We ran WC on cubic GaO₄Sb (space group F4̄3m, no. 216) and found that its unit-cell volume (Z = 4) is 620.3 Å³.
We ran mBEEF on trigonal CHf₂ (space group P3̄m1, no. 164) and found that its unit-cell volume (Z = 1) is 48.18 Å³.